## beta-GaS (space group P63/mmc), temperature: 600, bands: hse06, doping: 19
Boltzmann transport with scattering in proportion to the density of states (r2SCAN's bands fitted to HSE06's, with spin-orbit coupling) results
Seebeck coefficient with 10¹⁹ electrons per cm³ at 600 K, with scattering in proportion to the density of states: -389 μV/K
Seebeck coefficient with 10¹⁹ holes per cm³ at 600 K, with scattering in proportion to the density of states: 328 μV/K